DFT results

crystal & space group & method & energy above the ground-state hull [meV per atom] & atomisation energy per atom [eV per atom] & total density of states (TDOS) at E_F [per eV per atom] & unrenormalized Sommerfeld coefficient γ_0 [mJ/(mol K²)] & ρ [g/cm³] & E_form (SOC) [eV per atom] \\
\hline
Pt2 Rh6 Ta1 & C2/m, No. 12 & r2SCAN & 37 & 6.08 & 1.02 & 21.60 & 15.21 & -0.309 \\